Computed values

DFT-PBE run on CeZnSi [P63/mmc] finished: M_tot per f.u. = 0.00 μ_B
DFT-r2SCAN run on Li18CaMg2Hf6Zr6N24 [P-3m1] finished: M_tot per f.u. = 0.00 μ_B
DFT-r2SCAN run on Yb5Ir3 [P4/ncc] finished: total magnetic moment = 0.00 μB/formula unit
r²SCAN+rVV10 run on CrZn3P4 [Pca21] finished: total magnetic moment = 0.00 μB per formula unit
DFT-r2SCAN run on Mg2Zn2Mo5N9 [P3m1] finished: net magnetic moment = 0.00 μB per formula unit
DFT-r2SCAN run on Rb8Ta6O19 [R-3] finished: magnetic moment = 0.00 μB/formula unit
DFT-PBEsol run on LiPd3 [Pm-3m] finished: total magnetic moment per formula unit = 0.00 μB
r²SCAN+U run on NpWO6 [I4/m] finished: M_tot per f.u. = 0.00 μ_B
r²SCAN+U run on TlVF4 [P21/m] finished: net moment = 0.00 μB/formula unit
DFT-r2SCAN run on Zr5Sn4 [P63/mcm] finished: magnetic moment per formula unit = 0.00 μB
PBE+U run on Sr4MgV3O12 [P1] (remark: another spin order may be lower) finished: net moment = 1.0 μB/formula unit
DFT-r2SCAN run on CaScAs [I4/mmm] (remark: the magnetic order is undecided) finished: total spin moment = 0.7 μB per formula unit